Calculated properties

With r²SCAN, we obtain for Er4Rh7Ge6 (space group Im-3m) a Bader volume averaged over Er sites of 14.2 Å³, a Bader volume averaged over Rh sites of 18.2 Å³ and a Bader volume averaged over Ge sites of 17.0 Å³.
With r²SCAN, we obtain for NiCuZn2 (space group Fm-3m) a density ρ of 8.76 g/cc, an E_hull (compound itself excluded from the hull) of 14 meV/atom, a cohesive energy of the solid of 3.03 eV atom⁻¹ and a D(EF) of 0.37 per eV per atom.